| formula | space group | case | theory | longest distance from Au to its first shell of neighbours [Å] |
|---|---|---|---|---|
| orthorhombic CAuClSe | #63 | (010)-plane biaxial strain: -1.5% | HSE06+D3 | 1.884 |